Sc3IrPd2 (space group P4/mmm) by DFT (r2SCAN) => EFG asymmetry parameter η at the Pd site 0.00
amorphous 55Ta2O5–45Nb2O5 (mol%) by r²SCAN+rVV10 (remark: a learned potential made the glass; the cells have voids) => average Born effective charge of Nb 6.22 e, average Born effective charge of O -2.51 e, average Born effective charge of Ta 6.24 e